DFT results

amorphous indium gallium tin zinc oxide (Ga/(In+Ga+Sn+Zn) = 0.26, Sn/(In+Ga+Sn+Zn) = 0.22, Zn/(In+Ga+Sn+Zn) = 0.19) / r²SCAN+rVV10 (remark: a learned potential made the glass) / harmonic cV at 500 K: 0.475 kJ/(kg K) / harmonic cV at 600 K: 0.490 kJ/(kg K)
amorphous tantalum silicon aluminum oxide (Si/(Ta+Si+Al) = 0.24, Al/(Ta+Si+Al) = 0.05) / r²SCAN+rVV10 (remark: a learned potential made the glass) / harmonic cV at 100 K: 0.140 kJ/(kg K) / harmonic cV at 150 K: 0.207 kJ/(kg K) / harmonic cV at 200 K: 0.260 kJ/(kg K) / harmonic cV at 250 K: 0.302 kJ/(kg K) / harmonic cV at 300 K: 0.335 kJ/(kg K) / harmonic cV at 400 K: 0.380 kJ/(kg K)
amorphous silicon aluminum strontium lithium oxide (Al/(Si+Al+Sr+Li) = 0.15, Sr/(Si+Al+Sr+Li) = 0.12, Li/(Si+Al+Sr+Li) = 0.1) / r²SCAN+rVV10 (remark: a learned potential made the glass) / harmonic cV at 100 K: 0.267 kJ/(kg K) / harmonic cV at 150 K: 0.409 kJ/(kg K) / harmonic cV at 200 K: 0.527 kJ/(kg K) / harmonic cV at 250 K: 0.623 kJ/(kg K) / harmonic cV at 300 K: 0.703 kJ/(kg K) / harmonic cV at 400 K: 0.822 kJ/(kg K)
amorphous Se-Te-Ge (39 at.% Te and 14 at.% Ge, balance Se) / r²SCAN+rVV10 (remark: a learned potential made the glass) / harmonic cV at 100 K: 0.194 kJ/(kg K) / harmonic cV at 150 K: 0.222 kJ/(kg K) / harmonic cV at 200 K: 0.236 kJ/(kg K) / harmonic cV at 250 K: 0.243 kJ/(kg K) / harmonic cV at 300 K: 0.247 kJ/(kg K) / harmonic cV at 400 K: 0.251 kJ/(kg K)
amorphous Zr-Ti-O (cation ratio Zr:Ti = 87:13) / r²SCAN+rVV10 (remark: a learned potential made the glass) / harmonic cV at 500 K: 0.568 kJ/(kg K) / harmonic cV at 600 K: 0.587 kJ/(kg K)
amorphous Te-Sb-As (32 at.% Sb and 21 at.% As, balance Te) / r²SCAN+rVV10 (remark: a learned potential made the glass) / harmonic cV at 100 K: 0.177 kJ/(kg K) / harmonic cV at 150 K: 0.197 kJ/(kg K) / harmonic cV at 200 K: 0.205 kJ/(kg K) / harmonic cV at 250 K: 0.209 kJ/(kg K) / harmonic cV at 300 K: 0.212 kJ/(kg K) / harmonic cV at 400 K: 0.214 kJ/(kg K)
amorphous Fe66B29C5 / r2SCAN (remark: a learned potential made the glass) / harmonic cV at 500 K: 0.565 kJ/(kg K) / harmonic cV at 600 K: 0.579 kJ/(kg K)
amorphous Sb27Sn8Se65 / r²SCAN+rVV10 (remark: a learned potential made the glass) / harmonic cV at 100 K: 0.203 kJ/(kg K) / harmonic cV at 150 K: 0.233 kJ/(kg K) / harmonic cV at 200 K: 0.246 kJ/(kg K) / harmonic cV at 250 K: 0.253 kJ/(kg K) / harmonic cV at 300 K: 0.257 kJ/(kg K) / harmonic cV at 400 K: 0.261 kJ/(kg K)
amorphous Ca70La30 / r2SCAN (remark: a learned potential made the glass; some cells are partly ordered) / harmonic cV at 100 K: 0.299 kJ/(kg K) / harmonic cV at 150 K: 0.329 kJ/(kg K) / harmonic cV at 200 K: 0.341 kJ/(kg K) / harmonic cV at 250 K: 0.347 kJ/(kg K) / harmonic cV at 300 K: 0.350 kJ/(kg K) / harmonic cV at 400 K: 0.353 kJ/(kg K)
amorphous As27Se43S30 / r²SCAN+rVV10 (remark: a learned potential made the glass) / harmonic cV at 100 K: 0.251 kJ/(kg K) / harmonic cV at 150 K: 0.305 kJ/(kg K) / harmonic cV at 200 K: 0.335 kJ/(kg K) / harmonic cV at 250 K: 0.353 kJ/(kg K) / harmonic cV at 300 K: 0.363 kJ/(kg K) / harmonic cV at 400 K: 0.374 kJ/(kg K)
amorphous Te-Ge-Se (34 at.% Ge and 13 at.% Se, balance Te) / r²SCAN+rVV10 (remark: a learned potential made the glass) / harmonic cV at 500 K: 0.240 kJ/(kg K) / harmonic cV at 600 K: 0.241 kJ/(kg K)
amorphous Te-Si-Sb (21 at.% Si and 15 at.% Sb, balance Te) / r²SCAN+rVV10 (remark: a learned potential made the glass) / harmonic cV at 500 K: 0.231 kJ/(kg K) / harmonic cV at 600 K: 0.232 kJ/(kg K)